DFT results

La at the Zr position in a-O0.6667Zr0.3333 (mean over sites, Fermi level at the valence band's top, against double hcp La and ω-Zr) was studied in r2SCAN (remark: the same calculation in HSE06 failed its lab check; a learned potential made the glass), where its formation energy in charge state 0 equals 3.17 eV and its formation energy in charge state -1 equals 3.52 eV.